When tetragonal La₃Al₄B₁₂ (No. 139) is calculated with DFT (PBE), the net magnetic moment is 0.00 μB/formula unit.
When orthorhombic CaTa₂N₄ (No. 40) is calculated with DFT (r2SCAN), the net magnetic moment is 0.00 μB/formula unit.
When KZnSb (P4/nmm) is calculated with DFT (PBE), the net magnetic moment is 0.00 μB/formula unit.
We ran r2SCAN+D4 on orthorhombic GaTeI (No. 58) and found that its net magnetic moment is 0.00 μB/formula unit.
When tetragonal Al₃₂Ge₁₅CS₁₆ (No. 81) is calculated with r2SCANh, the net magnetic moment is 0.00 μB/formula unit.
We ran r2SCAN+U on LuPu2O6 (Immm) and found that its net magnetic moment is 7.00 μB/formula unit.
When monoclinic Ho₄Mn₃RuSi₄ (No. 6) is calculated with DFT (r2SCAN) (remark: 4f moments left out), the net magnetic moment is 0.00 μB/formula unit.
When tetragonal Li₂NiF₆ (No. 136) is calculated with DFT (r2SCAN), the net magnetic moment is 0.00 μB/formula unit.